Calculated properties

Calculations on orthorhombic Al4PSb3 in Pmm2 with MACE-MPA-0+D3(BJ) (machine-learned potential) yield a volume of the unit cell of 210.3 Å³, a number of formula units Z of 1 and a volume per atom of 26.28 Å³.
With r2SCAN+rVV10, we obtain for monoclinic Sc3Si4Bi3 in C2/m a unit cell volume of 3669 Å³ and a number of formula units Z of 16.